DFT results

Within r2SCAN, MgAl10O16 (R3m, #160) is found to have a mean linear thermal expansion (100 K) of 0.8 ppm/K, a mean linear thermal expansion (200 K) of 3.2 ppm/K, a mean linear thermal expansion (300 K) of 5.0 ppm/K, a mean linear thermal expansion (400 K) of 6.1 ppm/K, a mean linear thermal expansion (500 K) of 6.7 ppm/K and a mean linear thermal expansion (700 K) of 7.4 ppm/K.